First-principles data

| compound | symmetry | functional | result |
|---|---|---|---|
| orthorhombic hafnium zirconium nitride HfZrN₂ | Pmma, #51 | MACE-MPA-0 (machine-learned potential) | cell volume V 95.62 Å³; number of atoms in the cell 8 |
| hexagonal Si₄C₃Ge | P6₃mc, #186 | SCAN | unit cell volume (Z = 2) 202.1 Å³ |
| L21 MnCo₂Ge | - | PET-OMat-S (machine-learned potential) | unit-cell volume (Z = 4) 188.7 Å³; volume per atom 11.79 Å³ |
| GdIr2 | Fd-3m | DFT-PBE | unit cell volume (24 atoms) 440.4 Å³; volume per atom 18.35 Å³ |
| MgZrGa2 | P4/mmm | DFT-PBEsol | volume of the unit cell 69.97 Å³; number of atoms in the cell 4; volume per atom 17.49 Å³ |
| Mg2CuGaSe4 | I-42m | DFT-PBEsol | unit cell volume 379.7 Å³; number of formula units Z 2 |
| B2 ruthenium monosilicide | - | PET-OMat-S (machine-learned potential) | unit-cell volume 25.31 Å³; number of atoms in the cell 2 |
| tetragonal TaW₂SiMo₂ | I4/mmm, #139 | DFT-r2SCAN | unit cell volume (Z = 4) 373.1 Å³ |
| tetragonal RbNa₂BN₂ | I4/mmm, #139 | rev-vdW-DF2 | conventional cell volume 189.5 Å³; number of formula units Z 2 |
| tetragonal uranium platinum germanide UPtGe | I4₁md, #109 | DFT-r2SCAN | unit cell volume (Z = 4) 255.6 Å³ |
| tetragonal intermetallic CaZr₄Zn₅ | P4/mmm, #123 | r²SCAN+rVV10 | unit cell volume (Z = 1) 190.7 Å³ |
| NaCl-type scandium bismuthide | - | DFT-PBE | volume of the unit cell (8 atoms) 219.0 Å³ |
| tetragonal Rb₂TaSBr₅ | I4mm, #107 | DFT-r2SCAN | volume of the conventional unit cell 588.8 Å³; number of atoms in the cell 18 |
| tetragonal intermetallic Mg₂Ag₂In | P4/mbm, #127 | DFT-r2SCAN | cell volume V 197.7 Å³; number of atoms in the cell 10; volume per atom 19.77 Å³ |
| tetragonal intermetallic Ti₅AuGa₂ | I4/mcm, #140 | DFT-r2SCAN | volume of the conventional unit cell 535.7 Å³; number of formula units Z 4; volume per atom 16.74 Å³ |
| tetragonal germanium disulfide | I4̄2d, #122 | r²SCAN+rVV10 | conventional cell volume 279.7 Å³; number of atoms in the cell 12 |
| tetragonal intermetallic Au₅Cu | P4/mmm, #123 | DFT-PBEsol | unit cell volume (6 atoms) 96.44 Å³; volume per atom 16.07 Å³ |
| triclinic lead tin mercury telluride Pb₂Sn₂HgTe₅ | P1, #1 | PET-OMAD-S (machine-learned potential) | cell volume 311.3 Å³; number of formula units Z 1 |
| NiPS3 | C2/m | r²SCAN+rVV10 | volume of the conventional unit cell 368.9 Å³; number of atoms in the cell 20 |
| LiBeZrAu | F-43m | DFT-PBEsol | conventional cell volume (Z = 4) 239.6 Å³; volume per atom 14.98 Å³ |
| orthorhombic iridium palladium silicide IrPdSi₂ | Pmc2₁, #26 | r²SCAN+SOC | conventional cell volume (8 atoms) 116.0 Å³ |
| triclinic intermetallic Mo₄Cr | P1̄, #2 | DFT-r2SCAN | volume of the conventional unit cell 74.25 Å³; number of formula units Z 1 |
| Cs2Zn3S4 | Ibam | DFT-r2SCAN | unit cell volume 926.6 Å³; number of atoms in the cell 36 |
| monoclinic Sc₃Se₂O₂ | C2/m, #12 | r²SCAN+D3(BJ) | cell volume V (14 atoms) 228.8 Å³ |